First-principles data

Calculations on ScSb<sub>3</sub>Se<sub>6</sub> (R-3m) with r²SCAN+rVV10 yield a cell length a of 3.988 Å, a length of lattice vector c of 115.9 Å, a ρ<sub>calc</sub> of 5.520 g/cc, an average nearest-neighbor distance ⟨d<sub>NN</sub>⟩ of 2.778 Å, a shortest Sc–X distance (X in the first shell) of 2.630 Å and a distance from Sc to its farthest first-shell neighbor of 2.871 Å.